With r2SCAN+rVV10, we obtain for RuICl2 (Cmcm) a cell volume of 417.9 Å³ and a number of formula units Z of 4.